WMo₂Se₂Te₄ (P-6m2) was studied in r²SCAN+rVV10, where its volume of the unit cell (Z = 1) equals 222.0 Å³ and its volume per atom equals 24.66 Å³.
Mg₂CdS₃ (Fdd2) was studied in r2SCAN meta-GGA, where its volume of the unit cell (Z = 16) equals 2258 Å³.
MgCdAl₄S₈ (F-43m) was studied in r2SCAN meta-GGA, where its volume of the unit cell equals 1072 Å³ and its number of atoms in the cell equals 56.
Within GGA-PBEsol, CeVO4 (I41/amd) is found to have a volume of the unit cell of 337.4 Å³, a number of formula units Z of 4 and a volume per atom of 14.06 Å³.
Mg3Zr2S5 (P63/mmc) was studied in r2SCAN meta-GGA, where its volume of the unit cell equals 352.6 Å³, its number of formula units Z equals 2 and its volume per atom equals 17.63 Å³.
Fe₆Co₃SiGe₂ (C2/m) was studied in HSE12s, where its volume of the unit cell equals 320.9 Å³, its number of atoms in the cell equals 24 and its volume per atom equals 13.37 Å³.
Within DFT-LDA, ZrSi₅N₈ (R-3m) is found to have a volume of the unit cell (hexagonal axes, Z = 3) of 380.2 Å³.
Within GGA-PBE, LuTaO4 (P2/c) is found to have a volume of the unit cell (12 atoms) of 150.9 Å³.
Within DFT-LDA, CSi9 (I-4) is found to have a volume of the unit cell (20 atoms) of 342.7 Å³.
Within r2SCAN meta-GGA, PbNbF₆ (Fm-3m) is found to have a volume of the unit cell (32 atoms) of 698.9 Å³.
CdNiSnO4 (Imma) was studied in r²SCAN+U, where its volume of the unit cell (Z = 4) equals 352.2 Å³.
K₂CdGeSe₂S₂ (C2) was studied in PET-OMat-S (machine-learned potential), where its volume of the unit cell (16 atoms) equals 440.9 Å³.
Ba8IrAgAu2 (P2/m) was studied in r2SCAN meta-GGA, where its volume of the unit cell equals 571.7 Å³, its number of formula units Z equals 1 and its volume per atom equals 47.64 Å³.
Within GGA-PBEsol, PbCd₃Te₄ (Cm) is found to have a volume of the unit cell (16 atoms) of 547.0 Å³ and a volume per atom of 34.18 Å³.
Within HSE06+D3, platinum disulphide (PtS₂) (R-3m) is found to have a volume of the unit cell (hexagonal axes, 9 atoms) of 168.0 Å³.
W₃Re₂B₄C₃ (P3m1) was studied in r2SCAN meta-GGA, where its volume of the unit cell equals 234.0 Å³ and its number of atoms in the cell equals 24.